DFT results

Calculations on InZnF3 [Pm-3m] with r²SCAN yield a Zn-projected ⟨ω_ph⟩ of 175 1/cm, an In-projected ⟨ω_ph⟩ of 57 1/cm and a F-projected ⟨ω_ph⟩ of 211 1/cm.

With r²SCAN, we obtain for Bi2GdO4Br [P4/mmm] a Gd-projected ⟨ω_ph⟩ of 130 1/cm, a Bi-projected ⟨ω_ph⟩ of 112 1/cm, an O-projected ⟨ω_ph⟩ of 385 1/cm and a Br-projected ⟨ω_ph⟩ of 83 1/cm.

With r²SCAN+U, we obtain for VNiMg30O32 [P4/mmm] a Mg-projected ⟨ω_ph⟩ of 351 1/cm, a Ni-projected ⟨ω_ph⟩ of 230 1/cm, a V-projected ⟨ω_ph⟩ of 293 1/cm and an O-projected ⟨ω_ph⟩ of 449 1/cm.

Calculations on SnK8Sb4 [Fd-3m] with r²SCAN+rVV10 yield a K-projected ⟨ω_ph⟩ of 101 1/cm, a Sn-projected ⟨ω_ph⟩ of 115 1/cm and a Sb-projected ⟨ω_ph⟩ of 83 1/cm.

Calculations on AlInO2 [R-3m] with r²SCAN yield an In-projected ⟨ω_ph⟩ of 137 1/cm, an Al-projected ⟨ω_ph⟩ of 408 1/cm and an O-projected ⟨ω_ph⟩ of 481 1/cm.

With r²SCAN, we obtain for AlCuTeSe [I2_12_12_1] a Cu-projected ⟨ω_ph⟩ of 115 1/cm, an Al-projected ⟨ω_ph⟩ of 293 1/cm, a Te-projected ⟨ω_ph⟩ of 121 1/cm and a Se-projected ⟨ω_ph⟩ of 151 1/cm.

With r²SCAN, we obtain for ZnRhZr4 [P4/mmm] a Zr-projected ⟨ω_ph⟩ of 155 1/cm, a Rh-projected ⟨ω_ph⟩ of 91 1/cm and a Zn-projected ⟨ω_ph⟩ of 130 1/cm.

Calculations on Sc7In3N2 [Cmmm] with r²SCAN yield a Sc-projected ⟨ω_ph⟩ of 216 1/cm, an In-projected ⟨ω_ph⟩ of 113 1/cm and a N-projected ⟨ω_ph⟩ of 443 1/cm.

With r²SCAN+rVV10, we obtain for SnHgAg2S4 [I-42m] an average phonon wavenumber of 163 1/cm, a Debye temperature from the mean lattice vibrational frequency of 313 K, a max. phononic bandgap width of 76 1/cm, a zero-point vibrational energy of 30.3 meV atom⁻¹ and a mass-specific isochoric heat capacity at 298 K of 0.280 kJ/(kg K).

Calculations on SnHgCu2Se4 [Pmn2_1] with r²SCAN+rVV10 yield a Cu-projected ⟨ω_ph⟩ of 120 1/cm, a Hg-projected ⟨ω_ph⟩ of 59 1/cm, a Sn-projected ⟨ω_ph⟩ of 136 1/cm and a Se-projected ⟨ω_ph⟩ of 152 1/cm.

With r²SCAN, we obtain for La2B8O15 [P2/c] a La-projected ⟨ω_ph⟩ of 129 1/cm, a B-projected ⟨ω_ph⟩ of 845 1/cm and an O-projected ⟨ω_ph⟩ of 586 1/cm.

Calculations on IrSc2CoO8 [Cmmm] with r²SCAN+U yield an average phonon wavenumber of 363 1/cm, a Debye temperature from the mean lattice vibrational frequency of 696 K, a max. phononic bandgap width of 0 1/cm, a zero-point vibrational energy of 67.4 meV atom⁻¹ and a mass-specific isochoric heat capacity at 298 K of 0.487 kJ/(kg K).

With r²SCAN, we obtain for tetragonal YOF an Y-projected ⟨ω_ph⟩ of 195 1/cm, an O-projected ⟨ω_ph⟩ of 449 1/cm and a F-projected ⟨ω_ph⟩ of 251 1/cm.

With r²SCAN, we obtain for Ru2SbAs3 [Pm] a Ru-projected ⟨ω_ph⟩ of 200 1/cm, a Sb-projected ⟨ω_ph⟩ of 166 1/cm and an As-projected ⟨ω_ph⟩ of 199 1/cm.

Calculations on PaLa2Cs2Se6 [C2/m] with r²SCAN+rVV10 yield a Cs-projected ⟨ω_ph⟩ of 56 1/cm, a La-projected ⟨ω_ph⟩ of 109 1/cm, a Pa-projected ⟨ω_ph⟩ of 100 1/cm and a Se-projected ⟨ω_ph⟩ of 123 1/cm.

With r²SCAN, we obtain for Pd5Ba [P6/mmm] a Ba-projected ⟨ω_ph⟩ of 86 1/cm and a Pd-projected ⟨ω_ph⟩ of 126 1/cm.

With r²SCAN+rVV10, we obtain for Ta2FeS6 [Cm] a Fe-projected ⟨ω_ph⟩ of 265 1/cm, a Ta-projected ⟨ω_ph⟩ of 153 1/cm and a S-projected ⟨ω_ph⟩ of 304 1/cm.

With r²SCAN, we obtain for WAlYO6 [P-31c] an Y-projected ⟨ω_ph⟩ of 163 1/cm, an Al-projected ⟨ω_ph⟩ of 408 1/cm, a W-projected ⟨ω_ph⟩ of 189 1/cm and an O-projected ⟨ω_ph⟩ of 475 1/cm.

Calculations on MgZnV4O10 [Amm2] with r²SCAN+U yield a Mg-projected ⟨ω_ph⟩ of 307 1/cm, a Zn-projected ⟨ω_ph⟩ of 165 1/cm, a V-projected ⟨ω_ph⟩ of 369 1/cm and an O-projected ⟨ω_ph⟩ of 444 1/cm.

Calculations on Ba2Mg(BO3)2 [R-3m] with r²SCAN yield a Ba-projected ⟨ω_ph⟩ of 111 1/cm, a Mg-projected ⟨ω_ph⟩ of 302 1/cm, a B-projected ⟨ω_ph⟩ of 889 1/cm and an O-projected ⟨ω_ph⟩ of 456 1/cm.

With r²SCAN, we obtain for Cu2CaSrF8 [I-4] a Sr-projected ⟨ω_ph⟩ of 149 1/cm, a Ca-projected ⟨ω_ph⟩ of 223 1/cm, a Cu-projected ⟨ω_ph⟩ of 194 1/cm and a F-projected ⟨ω_ph⟩ of 274 1/cm.

With r²SCAN, we obtain for perovskite MgNaH3 a Na-projected ⟨ω_ph⟩ of 147 1/cm, a Mg-projected ⟨ω_ph⟩ of 250 1/cm and a H-projected ⟨ω_ph⟩ of 906 1/cm.

Calculations on AlGaMgS4 [I-4] with r²SCAN yield a Mg-projected ⟨ω_ph⟩ of 253 1/cm, a Ga-projected ⟨ω_ph⟩ of 182 1/cm, an Al-projected ⟨ω_ph⟩ of 337 1/cm and a S-projected ⟨ω_ph⟩ of 257 1/cm.

Calculations on LaTa3O9 [Pnma] with r²SCAN yield a La-projected ⟨ω_ph⟩ of 129 1/cm, a Ta-projected ⟨ω_ph⟩ of 181 1/cm and an O-projected ⟨ω_ph⟩ of 452 1/cm.

Calculations on Ga2MgS4 [R-3m] with r²SCAN+rVV10 yield a Mg-projected ⟨ω_ph⟩ of 257 1/cm, a Ga-projected ⟨ω_ph⟩ of 181 1/cm and a S-projected ⟨ω_ph⟩ of 258 1/cm.

Calculations on AgCd2GaSe4 [I-42m] with r²SCAN+rVV10 yield an Ag-projected ⟨ω_ph⟩ of 73 1/cm, a Cd-projected ⟨ω_ph⟩ of 99 1/cm, a Ga-projected ⟨ω_ph⟩ of 176 1/cm and a Se-projected ⟨ω_ph⟩ of 152 1/cm.

With r²SCAN+U, we obtain for NiSr2SbO6 [I4/m] a Sr-projected ⟨ω_ph⟩ of 138 1/cm, a Ni-projected ⟨ω_ph⟩ of 269 1/cm, a Sb-projected ⟨ω_ph⟩ of 236 1/cm and an O-projected ⟨ω_ph⟩ of 390 1/cm.

Calculations on Na3RhN6O12 [R-3m] with r²SCAN yield a Na-projected ⟨ω_ph⟩ of 173 1/cm, a Rh-projected ⟨ω_ph⟩ of 237 1/cm, a N-projected ⟨ω_ph⟩ of 827 1/cm and an O-projected ⟨ω_ph⟩ of 461 1/cm.

Calculations on SrLi4P2 [R-3m] with r²SCAN yield a Li-projected ⟨ω_ph⟩ of 340 1/cm, a Sr-projected ⟨ω_ph⟩ of 108 1/cm and a P-projected ⟨ω_ph⟩ of 214 1/cm.

With r²SCAN+rVV10, we obtain for Sc2Te3 [C2/m] a Sc-projected ⟨ω_ph⟩ of 181 1/cm and a Te-projected ⟨ω_ph⟩ of 102 1/cm.

With r²SCAN, we obtain for EuZn2As2 [P-3m1] an average phonon wavenumber of 132 1/cm, a Debye temperature from the mean lattice vibrational frequency of 254 K, a max. phononic bandgap width of 16 1/cm, a zero-point vibrational energy of 24.6 meV atom⁻¹ and a mass-specific isochoric heat capacity at 298 K of 0.277 kJ/(kg K).

Calculations on AuLaBaSe3 [Cmcm] with r²SCAN+rVV10 yield a Ba-projected ⟨ω_ph⟩ of 79 1/cm, a La-projected ⟨ω_ph⟩ of 110 1/cm, an Au-projected ⟨ω_ph⟩ of 51 1/cm and a Se-projected ⟨ω_ph⟩ of 131 1/cm.